First-principles data

[DFT (r2SCAN)] NaGdGeO4 (space group Pnma): energy above the hull (EAH) = 0.0 meV atom⁻¹, E_coh per atom = 5.54 eV/atom, calculated density = 5.28 g/cc
[r²SCAN + SOC] C6H5O3N (space group P21/m): spin splitting ΔE_VB = 0.00 meV, coefficient α of the SOC-induced valence-band spin splitting = 0.00 eV Å, SOC-induced conduction-band spin splitting = 0.00 meV, conduction band spin splitting parameter α_c = 0.00 eV Å
[HSE06 + SOC] SrLa2WO7 (space group P21/c), holes (remark: The holes are so heavy that they may hop rather than move in bands, which the calculation assumes): Seebeck coefficient at 900 K and a carrier concentration of 1e+18 cm⁻³ = 815 uV/K, Seebeck coefficient at 900 K and a carrier concentration of 1e+19 cm⁻³ = 617 uV/K, Seebeck coefficient at 900 K and a carrier concentration of 1e+20 cm⁻³ = 419 uV/K, Seebeck coefficient at 900 K and a carrier concentration of 1e+21 cm⁻³ = 220 uV/K
[r²SCAN+rVV10] K5Cl4F (space group I4/mmm): energy above the hull (EAH) = 49 meV atom⁻¹, E_coh per atom = 3.45 eV/atom, calculated density = 2.09 g/cc